Simulation summary

Cd3(AsO4)2 in P21/c, F substituting for O, 4e (0.12, 0.56, 0.11)
functional: HSE06
transition level above valence band (+1/-1): 3.06 eV
transition level below conduction band (+1/-1): 0.44 eV

Cu3Ag in C2/c
functional: r2SCAN
mean interband ε2 from 800 to 2500 nm: 3.0

Sr2MgGe2O7 in P-421m, electrons
functional: HSE06+SOC
highest power factor over relaxation time (300 K): 2.7 ×10¹⁰ W/(m K² s)
highest power factor over relaxation time (600 K): 7.4 ×10¹⁰ W/(m K² s)
highest power factor over relaxation time (900 K): 14 ×10¹⁰ W/(m K² s)

Al7N2P4As in R3m
functional: r2SCAN
density: 2.779 g/cm³
mean distance to the nearest neighbour: 2.174 Å
lattice constant a: 3.677 Å
lattice constant c: 63.65 Å
mean distance from the Al site to its first shell of neighbours: 2.252 Å

Ti5WC2 in Pm
functional: r2SCAN
remark: doubtful: it includes the strain energy of another functional's geometry
formation energy: -0.46 eV/atom

GeSiS3 in P21/c, gap: HSE06, wavelength: 193, period: 100, width: 30, height: 300
functional: Meep, on r2SCAN with the gap of HSE06
remark: a lower bound
wire-grid extinction ratio at 193 nm: 58.4 dB

LaCoGe2 in Cmcm
functional: r2SCAN
volume: 19.4 Å³/atom

CaAgZn10 in Pmmm
functional: r2SCAN
nearest neighbours (Zn–Zn): 2.51 Å
nearest neighbours (Ag–Zn): 2.77 Å
nearest neighbours (Ca–Zn): 3.09 Å

La2Fe2I in P63/mmc
functional: r2SCAN+rVV10
resistivity times mean free path along worst axis: 950 ×10⁻¹⁶ Ω m²

Ti4CuC2 in Cmcm
functional: r2SCAN
mean Bader charge (Ti): 1.44 e
mean Bader charge (Cu): -1.66 e
mean Bader charge (C): -2.05 e

Ca8PtN4 in F-43m
functional: r2SCAN
bulk over shear modulus: 4.65
longitudinal sound speed: 4.59 km/s
transverse sound speed: 1.87 km/s
mean sound speed: 2.12 km/s
Debye temperature: 224 K
minimum lattice thermal conductivity: 0.58 W/(m K)

Cd4SSe3 in Pmn21, at 4.5 GPa
functional: r2SCAN
calculated band gap: 1.39 eV

(100)-oriented V4NiGa surface in Cmmm, film 9.8 angstroms in thickness
functional: HISS
work function: 4.35 eV

La2O2Se in P63/mmc
functional: r2SCAN
rms displacement along one axis at 298 K (La): 0.071 Å
rms displacement along one axis at 298 K (O): 0.087 Å
rms displacement along one axis at 298 K (Se): 0.083 Å

La6Co2Al in Immm
functional: r2SCAN
electrons per atom (filled shells, La 5d): 2.3
band centre from the Fermi level (filled shells, La 5d): -1.39 eV
electrons per atom (filled shells, La 4f): 0.2
band centre from the Fermi level (filled shells, La 4f): -1.16 eV
electrons per atom (filled shells, Co 3d): 7.9
band centre from the Fermi level (filled shells, Co 3d): -1.57 eV

MgPtAu in Cmcm
functional: r2SCAN
calculated band gap: 0.00 eV

ordered Ga0.75Al0.25P in P-43m, Fe substituting for Ga
functional: HSE06
zero phonon line (electron capture at charge 0): 1.53 eV
relaxation energy (electron capture at charge 0): 0.12 eV
emission peak if radiative (electron capture at charge 0): 1.41 eV
emission width at 300 K (electron capture at charge 0): 0.18 eV

AgAlSiTe4 in I-4
functional: r2SCAN+SOC
undoped conductivity over relaxation time (600 K): 3.6e-05 ×10¹⁸ per Ω m s
undoped conductivity over relaxation time (900 K): 0.0034 ×10¹⁸ per Ω m s

AlN(000-1) contacted by HfRu
functional: r2SCAN
interface energy: 2.61 J/m²

AgBiZnO4 in Imma
functional: r2SCAN
colour CIELAB (L*): 49
colour CIELAB (a*): 0.00
colour CIELAB (b*): 15
colour CIELAB (C*): 15

KNdS2 in R-3m, Nd on the K site, at the allowed chemical potentials that minimize its formation energy
functional: r2SCAN+rVV10 with HSE06 band edges
remark: further charges may be stable
formation energy with Fermi level at valence band top (charge +2): -4.54 eV
formation energy with Fermi level at valence band top (charge +1): -1.64 eV
formation energy with Fermi level at valence band top (charge 0): 1.43 eV

NaNiO2 in C2/c
functional: HSE06
calculated least direct gap: 1.97 eV

CaAg2CoF6 in P21/c
functional: r2SCAN+U shifted to the HSE06 gap
refractive index at long wavelengths: 1.62
electronic permittivity: 2.62
refractive index at 589 nm: 1.64
birefringence at long wavelengths: 0.004
birefringence at 589 nm: 0.005
Abbe number: 48

Rh4Zn3Si in R-3m
functional: r2SCAN
mean Bader basin volume (Rh): 15.8 Å³
mean Bader basin volume (Zn): 10.2 Å³
mean Bader basin volume (Si): 10.1 Å³